First-principles data

* Sr6Mg7 (space group #166): r2SCAN elastic constant C11 40.6 GPa, elastic constant C12 13.5 GPa, elastic constant C13 11.8 GPa, elastic constant C33 39.3 GPa, elastic constant C44 8.5 GPa, elastic constant C14 1.1 GPa
* La6Ir3O (space group Cmc21): r2SCAN elastic constant C44 12.8 GPa, elastic constant C55 11.1 GPa, elastic constant C66 3.1 GPa
* La4Br5Cl (space group #12): r2SCAN+rVV10 elastic constant C46 -5.7 GPa
* V3Si2O8 (space group Pc): r2SCAN+U and HSE06 elastic constant C11 344 GPa, elastic constant C12 123 GPa, elastic constant C13 126 GPa, elastic constant C22 341 GPa, elastic constant C23 99.1 GPa, elastic constant C33 303 GPa
* Cr3V(PO4)6 (space group P1): r2SCAN+U elastic constant C24 -1.3 GPa, elastic constant C25 0.2 GPa, elastic constant C26 0.8 GPa, elastic constant C34 -5.5 GPa, elastic constant C35 2.3 GPa, elastic constant C36 0.1 GPa
* SrCoF5 (space group #15): r2SCAN+U elastic constant C46 -11.3 GPa
* Zr5NbC6 (space group #12): r2SCAN elastic constant C11 489 GPa, elastic constant C12 119 GPa, elastic constant C13 125 GPa, elastic constant C22 489 GPa, elastic constant C23 126 GPa, elastic constant C33 483 GPa
* V4CrPt5 (space group P4/mmm): r2SCAN elastic constant C11 461 GPa, elastic constant C12 37.6 GPa, elastic constant C13 141 GPa, elastic constant C33 397 GPa, elastic constant C44 159 GPa, elastic constant C66 67.8 GPa
* Fe5Zn3 (space group #65): r2SCAN elastic constant C44 134 GPa, elastic constant C55 109 GPa, elastic constant C66 98.8 GPa
* PdSnSe4 (space group #10): r2SCAN+rVV10 elastic constant C44 45.1 GPa, elastic constant C55 17.5 GPa, elastic constant C66 8.7 GPa, elastic constant C15 1.5 GPa, elastic constant C25 -9.4 GPa, elastic constant C35 8.7 GPa
* ZrPtSi2 (space group #63): r2SCAN elastic constant C11 225 GPa, elastic constant C12 111 GPa, elastic constant C13 122 GPa, elastic constant C22 311 GPa, elastic constant C23 141 GPa, elastic constant C33 253 GPa
* Cr2Co3Ir3 (space group Pm): r2SCAN elastic constant C46 15.7 GPa
* In7AlAs8 (space group F-43m): r2SCAN+rVV10 and r2SCAN elastic constant C11 88.1 GPa, elastic constant C12 49.3 GPa, elastic constant C44 40.3 GPa
* Lu3ScO6 (space group #148): r2SCAN elastic constant C11 284 GPa, elastic constant C12 102 GPa, elastic constant C13 127 GPa, elastic constant C33 231 GPa, elastic constant C44 72.9 GPa, elastic constant C14 -3.9 GPa
* Rh3AuZn4 (space group #47): r2SCAN elastic constant C44 58.8 GPa, elastic constant C55 99.3 GPa, elastic constant C66 102 GPa
* Ni5ZnAl2 (space group #65): r2SCAN elastic constant C11 243 GPa, elastic constant C12 161 GPa, elastic constant C13 160 GPa, elastic constant C22 275 GPa, elastic constant C23 125 GPa, elastic constant C33 281 GPa
* NiRuRh6 (space group P4/mmm): r2SCAN elastic constant C11 433 GPa, elastic constant C12 197 GPa, elastic constant C13 194 GPa, elastic constant C33 426 GPa, elastic constant C44 189 GPa, elastic constant C66 207 GPa
* LaPd2GaGe (space group #129): r2SCAN elastic constant C11 163 GPa, elastic constant C12 65.5 GPa, elastic constant C13 106 GPa, elastic constant C33 144 GPa, elastic constant C44 43.6 GPa, elastic constant C66 13.2 GPa
* Hf2ZrGeO8 (space group #121): r2SCAN elastic constant C11 388 GPa, elastic constant C12 223 GPa, elastic constant C13 121 GPa, elastic constant C33 347 GPa, elastic constant C44 9.4 GPa, elastic constant C66 96.0 GPa
* BaAgF5 (space group #2): r2SCAN elastic constant C45 -2.4 GPa, elastic constant C46 -1.9 GPa, elastic constant C56 5.3 GPa
* BaMg5Pt2 (space group Immm): r2SCAN elastic constant C44 17.9 GPa, elastic constant C55 20.7 GPa, elastic constant C66 33.8 GPa
* triclinic LiVO(PO4): r2SCAN+U elastic constant C45 0.7 GPa, elastic constant C46 7.7 GPa, elastic constant C56 -4.3 GPa
* In3AlSb4 (space group #215): r2SCAN+rVV10 elastic constant C11 70.4 GPa, elastic constant C12 37.7 GPa, elastic constant C44 32.0 GPa
* Sc3Rh4Ga (space group #166): r2SCAN elastic constant C11 253 GPa, elastic constant C12 116 GPa, elastic constant C13 121 GPa, elastic constant C33 249 GPa, elastic constant C44 75.1 GPa, elastic constant C14 7.2 GPa
* Ca2CoRu3B4 (space group P-4m2): r2SCAN elastic constant C11 233 GPa, elastic constant C12 85.7 GPa, elastic constant C13 39.4 GPa, elastic constant C33 131 GPa, elastic constant C44 20.7 GPa, elastic constant C66 118 GPa
* Sm3CuSnS7 (space group #173): r2SCAN elastic constant C11 114 GPa, elastic constant C12 37.9 GPa, elastic constant C13 50.1 GPa, elastic constant C33 63.2 GPa, elastic constant C44 33.0 GPa
* ZrPO4 (space group Cm): r2SCAN elastic constant C44 47.0 GPa, elastic constant C55 41.0 GPa, elastic constant C66 48.7 GPa, elastic constant C15 -5.6 GPa, elastic constant C25 -20.0 GPa, elastic constant C35 -29.7 GPa
* NaYb(BH4)4 (space group C2/c): r2SCAN elastic constant C44 4.5 GPa, elastic constant C55 4.9 GPa, elastic constant C66 1.6 GPa, elastic constant C15 -0.1 GPa, elastic constant C25 0.7 GPa, elastic constant C35 -1.0 GPa
* TaV4Fe5 (space group #123): r2SCAN elastic constant C11 237 GPa, elastic constant C12 63.0 GPa, elastic constant C13 78.4 GPa, elastic constant C33 231 GPa, elastic constant C44 91.1 GPa, elastic constant C66 84.8 GPa
* Cr2Te4O11 (space group #14): r2SCAN+U elastic constant C11 103 GPa, elastic constant C12 22.3 GPa, elastic constant C13 18.6 GPa, elastic constant C22 108 GPa, elastic constant C23 62.5 GPa, elastic constant C33 123 GPa
* BaPtZn2 (space group R3m): r2SCAN elastic constant C11 118 GPa, elastic constant C12 68.9 GPa, elastic constant C13 25.4 GPa, elastic constant C33 83.8 GPa, elastic constant C44 10.9 GPa, elastic constant C14 -1.8 GPa
* La4Pd3Au5 (space group Pm): r2SCAN elastic constant C46 1.2 GPa